First-principles data

With r2SCAN+rVV10, we obtain for triclinic C14H17N3S (P-1, No. 2) a volume of the unit cell of 650.3 Å³, a number of atoms in the cell of 70 and a volume per atom of 9.290 Å³.

Calculations on cubic Al3InSb4 (P-43m, No. 215) with LAK yield a volume of the unit cell of 258.4 Å³, a number of formula units Z of 1 and a volume per atom of 32.30 Å³.

With HSE06 hybrid DFT, we obtain for rhombohedral CaLu2HfO6 (R3, No. 146) a volume of the unit cell (hexagonal axes) of 403.8 Å³ and a number of atoms in the cell of 30.

With r2SCAN meta-GGA, we obtain for LuY2BeB5 (Amm2) a volume of the unit cell (18 atoms) of 224.5 Å³.

Calculations on orthorhombic Ca2YAgSe4 (Cmmm, No. 65) with r2SCAN+rVV10 yield a volume of the unit cell (Z = 2) of 397.6 Å³.

Calculations on SrCa3S4 (Pm-3m) with PET-MAD-S 1.6 (machine-learned potential) yield a volume of the unit cell of 195.2 Å³ and a number of formula units Z of 1.

With PET-OMAD-S (machine-learned potential), we obtain for Mg3ZnTe4 (P-43m) a volume of the unit cell of 255.6 Å³, a number of formula units Z of 1 and a volume per atom of 31.95 Å³.

Calculations on orthorhombic SnPbCd8Se2Te8 (Cmmm, No. 65) with PET-MAD-S 1.6 (machine-learned potential) yield a volume of the unit cell (40 atoms) of 1127 Å³.

With GGA-PBEsol, we obtain for hexagonal AuAgSn2In2 (P-6m2, No. 187) a volume of the unit cell (6 atoms) of 140.1 Å³.

Calculations on tetragonal AlB2As3 (I-4m2, No. 119) with PET-MAD-S 1.6 (machine-learned potential) yield a volume of the unit cell (Z = 2) of 198.3 Å³.

With r2SCAN meta-GGA, we obtain for trigonal CaInAlF6 (P312, No. 149) a volume of the unit cell of 151.0 Å³ and a number of formula units Z of 1.

Calculations on L11 CuNi with TM yield a volume of the unit cell (hexagonal axes, Z = 3) of 64.43 Å³ and a volume per atom of 10.74 Å³.

With MACE-MPA-0 (machine-learned potential), we obtain for tetragonal WNi3Zn2 (P4/mmm, No. 123) a volume of the unit cell of 74.86 Å³ and a number of formula units Z of 1.

Calculations on stillwellite-type BaBAsO5 with r2SCAN meta-GGA yield a volume of the unit cell of 330.5 Å³, a number of atoms in the cell of 24 and a volume per atom of 13.77 Å³.

With r2SCAN meta-GGA, we obtain for rhombohedral Na2AgTlF6 (R3, No. 146) a volume of the unit cell (hexagonal axes, Z = 3) of 445.2 Å³.

Calculations on monoclinic Ga3SbAs2 (C2, No. 5) with r2SCAN+rVV10 yield a volume of the unit cell of 584.6 Å³ and a number of atoms in the cell of 24.

With GFN1-xTB (tight binding), we obtain for bcc platinum a volume of the unit cell (2 atoms) of 34.41 Å³.

With PBEsol+D3(BJ), we obtain for cubic Al (aluminum) (Fm-3m, No. 225) a volume of the unit cell (4 atoms) of 62.48 Å³ and a volume per atom of 15.62 Å³.

Calculations on trigonal La3Bi2S (P-3m1, No. 164) with r2SCAN meta-GGA yield a volume of the unit cell of 197.1 Å³, a number of atoms in the cell of 6 and a volume per atom of 32.86 Å³.

With r2SCAN+rVV10, we obtain for trigonal MoReS2Se2 (P3m1, No. 156) a volume of the unit cell (Z = 1) of 115.0 Å³.

With PET-OMAD-S (machine-learned potential), we obtain for cubic NbVIr6 (Fm-3m, No. 225) a volume of the unit cell (32 atoms) of 452.6 Å³ and a volume per atom of 14.14 Å³.

Calculations on NaSnP (P63mc) with r2SCAN+rVV10 yield a volume of the unit cell of 155.0 Å³ and a number of atoms in the cell of 6.

With r2SCAN meta-GGA, we obtain for VCoGa2 (P4/mmm) a volume of the unit cell of 50.61 Å³ and a number of atoms in the cell of 4.

With GGA-PBEsol, we obtain for cubic Cr6RuPd (Pm-3, No. 200) a volume of the unit cell of 96.88 Å³ and a number of formula units Z of 1.